Calculated properties

## Mg2BeZn2Te5 (I-4m2, tetragonal)
r2SCAN results
conventional cell volume: 584.8 Å³
number of formula units Z: 2

## Bi2Sb2SeTe5 (C2/m, monoclinic)
PET-MAD-S 1.6+D3(BJ) (machine-learned potential) results
volume of the conventional unit cell: 656.1 Å³
number of formula units Z: 2

## TiPdAu2 (Pmmn, orthorhombic)
PBEsol results
unit cell volume (Z = 2): 127.1 Å³

## Pd2TiAl (P63/mmc)
r2SCAN results
unit cell volume: 126.2 Å³
number of atoms in the cell: 8
volume per atom: 15.78 Å³

## Cu2CoMnO4 (I-4m2, tetragonal)
PBEsol results
cell volume V: 149.8 Å³
number of atoms in the cell: 16

## scheelite-type HfSiO4 (I41/a)
PET-OMAD-S (machine-learned potential) results
volume of the conventional unit cell: 230.7 Å³
number of formula units Z: 4

## Y3Co2Ge4 (C2/m, monoclinic)
r2SCAN results
cell volume: 338.8 Å³
number of formula units Z: 2

## rock-salt calcium telluride (Fm-3m, cubic)
revTPSS results
volume of the conventional unit cell (Z = 4): 259.5 Å³
volume per atom: 32.44 Å³